Formula & Symmetry & Method & Result \\
\hline
rhombohedral NiO$_6$Pr$_2$Si & R$\bar{3}$, #148 & r2SCAN & volume of the conventional unit cell (hexagonal axes) 327.6 Å³; number of formula units Z 3 \\
delta-tungsten mononitride & - & PBE & volume of the conventional unit cell 20.70 Å³; number of atoms in the cell 2 \\
PtZn7 & Fm-3m & vdW-DF3-opt2 & unit cell volume (Z = 4) 449.4 Å³; volume per atom 14.04 Å³ \\
Ca3Cu2Zn2P4 & P-3m1 & r2SCAN+rVV10 & cell volume V 202.5 Å³; number of atoms in the cell 11; volume per atom 18.41 Å³ \\
tetragonal CoPt$_2$Zn & P4mm, #99 & MACE-MPA-0 (machine-learned potential) & unit cell volume (Z = 1) 56.21 Å³ \\
monoclinic Br$_7$MoTc & C2/m, #12 & r2SCAN+rVV10 & conventional cell volume (36 atoms) 947.2 Å³ \\
Ca2NF & Pnma & revTPSS & unit-cell volume (Z = 4) 246.4 Å³; volume per atom 15.40 Å³ \\
L10 GaTi & P4/mmm, #123 & PBEsol & cell volume 30.19 Å³; number of atoms in the cell 2 \\
rock salt tin selenide & - & LDA & volume of the unit cell 205.0 Å³; number of formula units Z 4 \\
CaNiAl4Ge2 & R-3m & PBEsol & unit cell volume (hexagonal axes, Z = 3) 447.4 Å³ \\
trigonal zirconia & P3$_1$21, #152 & PET-OMat-S (machine-learned potential) & unit-cell volume 230.9 Å³; number of atoms in the cell 9 \\
tetragonal Dy1 Rh2 Sn1 & I4/mmm & r2SCAN & volume of the unit cell 143.4 Å³; number of formula units Z 2 \\
alpha-yttrium trialuminide & - & PET-MAD (a learned potential that was trained on r2SCAN), at its own relaxed structure and not DFT's & unit cell volume (Z = 2) 156.6 Å³ \\
tetragonal AuIrTi$_2$ & P4/mmm, #123 & r2SCAN & conventional cell volume (Z = 1) 63.56 Å³; volume per atom 15.89 Å³ \\
tetragonal AlRh$_2$Zn & P4/mmm, #123 & PBEsol & unit cell volume 52.38 Å³; number of formula units Z 1 \\
Na5Cl3I2 & C2/m & PW91 & volume of the unit cell (20 atoms) 561.8 Å³ \\
cubic FHfN & F$\bar{4}$3m, #216 & PBEsol & volume of the unit cell (12 atoms) 134.7 Å³; volume per atom 11.23 Å³ \\
monoclinic CoCu$_5$Pt & Cm, #8 & PET-OMat-S (machine-learned potential) & unit cell volume 172.9 Å³; number of formula units Z 2; volume per atom 12.35 Å³ \\
tetragonal CoIn$_2$Mg$_2$ & P4/mmm, #123 & r2SCAN & cell volume V (Z = 1) 114.1 Å³; volume per atom 22.83 Å³ \\
tetragonal AlCu$_2$Pt & I$\bar{4}$m2, #119 & PBEsol & unit cell volume 102.9 Å³; number of formula units Z 2; volume per atom 12.86 Å³ \\
PNS2Cl6 & Immm & PET-OMAD-S+D3(BJ) (machine-learned potential) & volume of the unit cell 430.8 Å³; number of atoms in the cell 20 \\
vanadium aluminum carbide MAX phase & P6$_3$/mmc, #194 & r2SCAN & unit cell volume (8 atoms) 95.12 Å³ \\
rhombohedral Ag$_4$Co$_3$IrTe$_8$ & R$\bar{3}$m, #166 & r2SCAN & cell volume V (hexagonal axes) 1234 Å³; number of formula units Z 3 \\
monoclinic CLa$_3$Te$_2$ & C2/c, #15 & r2SCAN+rVV10 & unit cell volume 711.8 Å³; number of atoms in the cell 24 \\
double perovskite La$_2$MnO$_6$Zn & - & r2SCAN+U & unit-cell volume 237.2 Å³; number of formula units Z 2 \\
La47Ni15ZnC & Cm & r2SCAN & volume of the conventional unit cell (128 atoms) 3855 Å³ \\
cubic perovskite SrCoO3 & Pm-3m & PET-OMat-S (machine-learned potential) & conventional cell volume 57.60 Å³; number of atoms in the cell 5; volume per atom 11.52 Å³ \\
tetragonal Al$_3$Ni$_4$ & I4/mmm, #139 & BEEF-vdW & unit cell volume (14 atoms) 173.1 Å³; volume per atom 12.36 Å³ \\
monoclinic F$_3$HMg & P2$_1$/m, #11 & r2SCAN+rVV10 & volume of the unit cell (10 atoms) 100.6 Å³; volume per atom 10.06 Å³ \\
scheelite-type LuVO4 & I41/a & PBE & unit cell volume (Z = 4) 275.3 Å³ \\
orthorhombic BaO$_6$SrZr$_2$ & Pmm2, #25 & r2SCAN & unit cell volume 145.7 Å³; number of atoms in the cell 10 \\
orthorhombic BN$_2$Rb$_3$ & Pnnm, #58 & r2SCAN+rVV10 & unit-cell volume (12 atoms) 253.6 Å³; volume per atom 21.13 Å³ \\